Computed values

According to LDA, orthorhombic gold aluminum sulfide (AuAlS2) (space group No. 72) (remark: doubtful: it includes the strain energy of another functional's geometry) has a total energy with respect to the R-3m structure of 66.77 meV per atom.